First-principles data

1. Al1 Ir1 Mg2 (P63/mmc), Mössbauer hyperfine parameters of 193Ir: r2SCAN isomer shift against Ir metal (Ir) 1.01 mm/s